Computed values

compound & symmetry & functional & remark & result \\
\hline
Fe$_{2}$OsAl$_{2}$ & I4/mmm, #139 & DFT (r2SCAN) & - & net magnetisation 0.00 μB per formula unit \\
CrFe2Pd2 & I4/mmm & DFT (r2SCAN) & doubtful; another spin order may be lower & total spin moment 3.03 μB/formula unit \\